First-principles data

LaAcTh2Sb4 in P2/m by r²SCAN+rVV10 => electrons per atom (filled shells, Th 6d) 2.7, electrons per atom (filled shells, Th 5f) 0.5, band centre from the Fermi level (filled shells, Th 5f) -1.80 eV, electrons per atom (filled shells, Sb 5s) 1.5, band centre from the Fermi level (filled shells, Sb 5s) -9.41 eV, electrons per atom (filled shells, Sb 5p) 3.7
Na4MnO4 in P-1 by r²SCAN+U => electrons per atom (filled shells, Mn 3d) 4.9, band centre from the valence band top (filled shells, Mn 3d) -4.28 eV, electrons per atom (filled shells, O 2p) 5.2, band centre from the valence band top (filled shells, O 2p) -3.17 eV
Cs₄MnF₆ in R-3c by r²SCAN+U => electrons per atom (filled shells, Cs 5p) 5.9, band centre from the valence band top (filled shells, Cs 5p) -7.60 eV, electrons per atom (filled shells, Mn 3d) 5.2, band centre from the valence band top (filled shells, Mn 3d) -1.71 eV, electrons per atom (filled shells, F 2p) 5.8, band centre from the valence band top (filled shells, F 2p) -3.28 eV
Ti(SO4)2 in C2/m by r²SCAN+rVV10 => electrons per atom (filled shells, Ti 3d) 1.9, band centre from the valence band top (filled shells, Ti 3d) -3.78 eV, electrons per atom (filled shells, S 3p) 1.2, band centre from the valence band top (filled shells, S 3p) -6.05 eV, electrons per atom (filled shells, O 2p) 4.8, band centre from the valence band top (filled shells, O 2p) -2.81 eV
LaNi₂SbAs in P4/nmm by r²SCAN => electrons per atom (filled shells, Sb 5s) 1.5, band centre from the Fermi level (filled shells, Sb 5s) -10.14 eV, electrons per atom (filled shells, Sb 5p) 3.6, band centre from the Fermi level (filled shells, Sb 5p) -3.64 eV, electrons per atom (filled shells, As 4s) 1.6, band centre from the Fermi level (filled shells, As 4s) -11.51 eV
C₁₅H₁₄INO in P2₁ by r²SCAN+rVV10 => electrons per atom (filled shells, N 2p) 3.1, band centre from the valence band top (filled shells, N 2p) -5.77 eV, electrons per atom (filled shells, I 5p) 4.9, band centre from the valence band top (filled shells, I 5p) -2.16 eV
NdBr3 in Cmcm by r²SCAN+rVV10 => electrons per atom (filled shells, Nd 5d) 1.7, electrons per atom (filled shells, Br 4p) 5.3, band centre from the valence band top (filled shells, Br 4p) -1.83 eV
PbSe2 in I4/mcm by r²SCAN+rVV10 => electrons per atom (filled shells, Pb 6s) 2.0, band centre from the Fermi level (filled shells, Pb 6s) -7.92 eV, electrons per atom (filled shells, Pb 6p) 1.6, electrons per atom (filled shells, Se 4p) 4.3, band centre from the Fermi level (filled shells, Se 4p) -3.22 eV
KLiPaS₃ in Cmcm by r²SCAN => electrons per atom (filled shells, K 3p) 6.0, band centre from the valence band top (filled shells, K 3p) -14.78 eV, electrons per atom (filled shells, Pa 6d) 2.4, electrons per atom (filled shells, Pa 5f) 1.8, band centre from the valence band top (filled shells, Pa 5f) -1.25 eV, electrons per atom (filled shells, S 3p) 4.8
NaH₆TeO₆F in R3 by r²SCAN+rVV10 => electrons per atom (filled shells, H 1s) 0.3, band centre from the valence band top (filled shells, H 1s) -5.49 eV, electrons per atom (filled shells, Te 5s) 0.7, band centre from the valence band top (filled shells, Te 5s) -9.79 eV, electrons per atom (filled shells, Te 5p) 1.4, band centre from the valence band top (filled shells, Te 5p) -5.35 eV
Y₄AuSeS₂ in P2/m by r²SCAN => electrons per atom (filled shells, S 3p) 4.7, band centre from the Fermi level (filled shells, S 3p) -5.19 eV
C14H16N8O4Pt in P-1 by r²SCAN+rVV10 => electrons per atom (filled shells, N 2p) 3.2, band centre from the valence band top (filled shells, N 2p) -4.96 eV, electrons per atom (filled shells, H 1s) 0.7, band centre from the valence band top (filled shells, H 1s) -5.63 eV
SrTiGeO₅ in C2/c by r²SCAN => electrons per atom (filled shells, Ti 3d) 1.9, band centre from the valence band top (filled shells, Ti 3d) -2.83 eV, electrons per atom (filled shells, Ge 4s) 0.5, band centre from the valence band top (filled shells, Ge 4s) -6.77 eV, electrons per atom (filled shells, Ge 4p) 1.0, band centre from the valence band top (filled shells, Ge 4p) -3.89 eV
BaTaN₂ in Cmce by r²SCAN => electrons per atom (filled shells, Ba 5p) 6.0, band centre from the valence band top (filled shells, Ba 5p) -14.08 eV, electrons per atom (filled shells, Ta 5d) 3.0, band centre from the valence band top (filled shells, Ta 5d) -4.57 eV, electrons per atom (filled shells, N 2p) 4.2, band centre from the valence band top (filled shells, N 2p) -4.47 eV
PrCdAsO in P4/nmm by r²SCAN => electrons per atom (filled shells, Pr 5d) 1.4, band centre from the valence band top (filled shells, Pr 5d) -3.95 eV, electrons per atom (filled shells, Cd 4d) 10, band centre from the valence band top (filled shells, Cd 4d) -9.09 eV, electrons per atom (filled shells, As 4s) 1.8, band centre from the valence band top (filled shells, As 4s) -10.54 eV
Cs5TaS4Br2 in Amm2 by r²SCAN+rVV10 => electrons per atom (filled shells, Cs 5p) 6.0, band centre from the valence band top (filled shells, Cs 5p) -7.53 eV, electrons per atom (filled shells, Ta 5d) 3.6, electrons per atom (filled shells, S 3p) 4.9, band centre from the valence band top (filled shells, S 3p) -1.16 eV, electrons per atom (filled shells, Br 4p) 5.8